{"compound": "SrPdZn₂In", "space_group": "Imm2", "method": "DFT (PBEsol)", "lowest Γ-point phonon frequency excluding acoustic modes (imaginary reported as negative) [cm-1]": 76.35, "electron-phonon interaction constant lambda": 0.531, "electron MFP at 300 K [nm]": 6.513}
{"compound": "Ba₂Bi₂O₂S₃", "space_group": "C2/m", "method": "r2SCAN+rVV10", "modulus of the bismuth nuclear quadrupole coupling e²Qq/h [MHz]": 498, "frequency of the uppermost Bi NQR line [MHz]": 83.0, "EFG tensor eigenvalue V_zz for O [×10²¹ V/m²]": 8.48, "asymmetry parameter η of the O EFG tensor": 0.08, "modulus of the oxygen nuclear quadrupole coupling e²Qq/h [MHz]": 5.25, "frequency of the uppermost O NQR line [MHz]": 1.57}